DFT results

With r²SCAN shifted to the HSE06 gap + SOC, we obtain for Cs₃InBi₂ (space group Ibam, no. 72) a calculated E_onset − E_g of 0.06 eV, a direct absorption onset at α = 10 μm⁻¹ of 1.29 eV, an α_direct at λ = 589 nm of 22 per μm and a η_max of an ideal 0.5 μm thick solar cell (direct transitions only) of 11.7 %.

With r²SCAN+rVV10, we obtain for K₂PdBr₂Cl₂ (space group Pmm2, no. 25) a closest Pd–Cl contact distance of 2.34 Å, a closest Pd–Br contact distance of 2.44 Å and a closest K–Cl contact distance of 3.19 Å.

With DFT-r2SCAN, we obtain for Ba2Ag7 (space group R-3m) a net magnetic moment μ of 0.00 μB per atom.

With DFT-HSE06, we obtain for YHSe (space group P-6m2, no. 187) (temperature: 300, grain: 20) a lattice thermal conductivity along the most conductive direction at 300 K from the Boltzmann transport equation with HSE06 of 29.82 W/m-K, an average isotopically pure lattice thermal conductivity at 300 K (BTE, HSE06) of 32.69 W/m-K, a relative weight of the four-phonon channel in the scattering of phonons that carry heat, from HSE06-based Boltzmann transport at 300 K of 12.1 %, a phonon mean free path at 50% cumulative lattice thermal conductivity at 300 K (BTE, HSE06) of 55.6 nm, a κ_L along a at 300 K (HSE06, BTE) of 24.79 W/m-K and a BTE-calculated LTC along the b axis at 300 K using HSE06 of 24.79 W/m-K.

Calculations on ML PbI₂ supported on Ta₂Se with r²SCAN+rVV10 with HSE06 band edges (remark: this method failed a lab check: a barrier's change between two contacts, against spectra) yield an E_F − E_v at the interface of 2.93 eV.

With DFT-r2SCAN, we obtain for Ce₂Cu₂O₂TeSe (space group P4mm, no. 99) a calculated band gap of 0.31 eV.

With DFT-r2SCAN, we obtain for Ba₂AuZn₃Ga₄ (space group P-4m2, no. 115) an average atomic basin volume of barium from Bader analysis of 26.0 Å3, an average atomic basin volume of gold from Bader analysis of 26.4 Å3, an average atomic basin volume of zinc from Bader analysis of 19.5 Å3 and an average atomic basin volume of gallium from Bader analysis of 21.3 Å3.

With r²SCAN+rVV10, we obtain for a cubic AuZn (110)/tetragonal CaO₂ (001) stack (remark: this method failed a lab check: work of separation) an interface separation energy of 1.37 J/m^2.

Calculations on InSn₂ (space group Fmmm, no. 69) with DFT-r2SCAN yield a density of states N(E) averaged over approximately E_F ± 0.2 eV of 0.470 states/eV per atom and a ⟨v_F⟩ of 12.48 10⁵ m/s.

Calculations on FeIn₂Te₃Se (space group P1, no. 1) with r²SCAN+rVV10 shifted to the HSE06 gap yield a zero-frequency electronic refractive index of 2.79, a high-frequency dielectric constant of 7.80, an index of refraction at 589 nm of 3.11, a long-wavelength Δn of 0.095, a double refraction for 589 nm light of 0.258 and a direct absorption onset at α = 1 μm⁻¹ of 1.87 eV.

Calculations on YBiO4 (space group P21/c) with DFT-r2SCAN yield a conduction-band effective mass of 0.47 mₑ.

With DFT-r2SCAN, we obtain for RuPdCuGe (space group F-43m, no. 216) a number of electrons in occupied 4s states per Ge atom of 1.4, a barycentre of the filled part of the Ge 4s band referenced to the Fermi energy of -9.77 eV, a number of electrons in occupied 4p states per Ge atom of 2.8 and a barycentre of the filled part of the Ge 4p band referenced to the Fermi energy of -4.61 eV.

With r²SCAN+rVV10, we obtain for Rb₃NpCl₇ (space group Cm, no. 8) an electron density-of-states effective mass of 12 mₑ, an effective DOS N_c (T = 300 K) of 1.1e+21 per cm³, a CB1–CB2 separation within the CBM spin channel of 0.02 eV, a ΔE from CBM to opposite-spin CBM of 0.77 eV, a hole DOS effective mass of 14 mₑ and a N_V (300 K) of 1.3e+21 per cm³.

With r²SCAN+rVV10 shifted to the HSE06 gap, we obtain for C₁₀H₁₄CuN₄O₁₂ (space group P-1, no. 2) a n (λ = 589 nm, E at 21° to b) of 1.42, a refractive index (589 nm, 27° from c) of 1.76 and a refractive index at 589 nm for light polarized at 41° to a of 1.79.

With DFT-r2SCAN, we obtain for Pd6AgAl (space group P4/mmm) a ρλ along the worst axis of 8.93 ×10⁻¹⁶ Ω m².

With DFT-r2SCAN, we obtain for the interface between TiSi and a-ZrO₂ (remark: a learned potential made the glass; this method failed a lab check: effective work function on HfO₂) a gate electrode EWF of 3.885 eV.

Experimentally, PbTe (Fm-3m) has a zone-centre LO phonon of 114 cm⁻¹ (unscreened LO frequency). With PBE+D3, we obtain for B1 PbTe a NAC-corrected ω_max at Γ of 115 1/cm and a longitudinal optical phonon frequency at the Γ point of 115 1/cm.

Calculations on MgHg2Se3 (space group Cmc21) with DFT-PBEsol yield a cell volume per atom of 27.9 Å³ per atom.

In the lab, BaFeF4 (Cmc21) shows an ordered moment of 4.2 μB (for Fe). With DFT-HSE06, we obtain for BaFeF₄ (space group Cmc2₁, no. 36) a max. abs. magnetic moment per Fe atom (within atomic spheres) of 3.43 Bohr magnetons.

Calculations on Pnma GeS(100) on I-42d CdSnP2(110) with r²SCAN+rVV10 yield an interface separation energy of 0.40 J/m^2, a shortest interatomic distance across the interface of 2.50 Å and an interface dipole barrier of -0.17 eV.

With DFT-HSE06, we obtain for Ti2Se3 (space group R-3) a hole effective mass along the heaviest direction of 0.95 mₑ, a hole DOS effective mass of 1.7 mₑ and a N_V (300 K) of 5.8e+19 per cm³.

With r²SCAN+U+rVV10, we obtain for monoclinic CrCl₃ (T = 300 K) a κ_L ∥ a (within one 100 nm grain) of 7.8 W/m-K, a grain-interior phonon thermal conductivity parallel to b at 100 nm grain size of 7.3 W/m-K and a grain-interior phonon thermal conductivity parallel to c at 100 nm grain size of 1.7 W/m-K.

Calculations on GeZr₂S₃Se₃ (space group P3m1, no. 156) ((10-10) biaxial strain, ε = -1.5%) with rVV10 (remark: without LO-TO splitting) yield a highest-frequency Γ mode without LO–TO splitting of 320 1/cm.

Calculations on TlPaOBr₄ (space group C2/m, no. 12) with r²SCAN+rVV10 yield a V_zz(Tl) of -0.81 ×10²¹ V/m², an EFG asymmetry parameter η at the Tl site of 0.93, a V_zz(Pa) of -40.8 ×10²¹ V/m², an EFG asymmetry parameter η at the Pa site of 0.38, a V_zz(O) of 1.10 ×10²¹ V/m² and an EFG asymmetry parameter η at the O site of 0.19.